First-principles data

Within WC, Au₂Cu (P4/nmm) is found to have a volume of the conventional unit cell (6 atoms) of 92.72 Å³.